As₂CaMg₅Sb₂ [P3̄m1, no. 164] by r²SCAN+rVV10 -> mean atomic volume 24.5 Å³ per atom
BaGe₂O₆Sr [C2/c, no. 15] by r²SCAN -> mean atomic volume 15.8 Å³ per atom